Calculated properties

## MgScCrS4 [Imma]
DFT (r2SCAN) results
isochoric specific heat at 298 K: 0.618 J/(g K)

## Ag2CdGeS4 [Pna21]
DFT (r2SCAN) results
calculated non-polar reference's band gap: 0.71 eV